compound  space group  case  method  remark  result  lab value
Aurivillius-phase SrBi2Nb2O9  Cmc2_1  at a temperature of 300 K  r2SCAN meta-GGA  -  frequency at 50% cumulative lattice thermal conductivity 118 1/cm; frequency at 90% cumulative lattice thermal conductivity 498 1/cm  -
potassium palladium fluoride (K2PdF6)  P-3m1  -  r2SCAN meta-GGA  -  3p orbital population per K atom (occupied states) 6.0; DOS-weighted average of E − E_VBM over occupied K 3p states -10.17 eV; 4d orbital population per Pd atom (occupied states) 7.6; DOS-weighted average of E − E_VBM over occupied Pd 4d states -3.29 eV; 2p orbital population per F atom (occupied states) 5.6; DOS-weighted average of E − E_VBM over occupied F 2p states -2.45 eV  -
LiBC2O4F2·2H2O  P2_1/c  -  r2SCAN+rVV10  -  elastic tensor component C11 39.6 GPa; elastic tensor component C12 25.7 GPa; elastic tensor component C13 9.0 GPa; elastic tensor component C22 35.4 GPa; elastic tensor component C23 10.6 GPa; elastic tensor component C33 28.7 GPa  -
8H-SiC  -  substitutional N on the C site (NC), on the 2b lattice site, (x, y, z) = (1/3, 2/3, 0.84)  DD-RSH-CAM  further charges may be stable  transition level ε(+1/0) measured from the VBM 2.83 eV; transition level ε(+1/0) measured down from the CBM 0.05 eV  SiC (4H, P63mc): defect level below the conduction band = 50 meV (for N, donor, hexagonal site); SiC (6H, P63mc): defect level below the conduction band = 0.1 eV (for N, shallow donor, on-center N, approximate)
cesium potassium platinum oxide (CsK2PtO2)  Pnnm  -  r2SCAN+rVV10  -  E_hull 2 meV atom⁻¹; cohesion energy 3.53 eV per atom; crystallographic density Dx 5.14 g/cc; ΔEf with SOC -1.120 eV per atom  -
potassium cadmium oxide (K2CdO2)  I4/mmm  -  PBEsol+D3  -  lowest zone-center optical phonon frequency (negative if imaginary) 72.09 1/cm  -
ZrTa2C3  P-3m1  -  r2SCAN meta-GGA  -  K0 302 GPa  -
P6222 NbSi2(0001) on P63/mmc MoTe2(0001)  -  -  r2SCAN+rVV10  this method failed a lab check: work of separation  work of separation 0.77 J m⁻²  -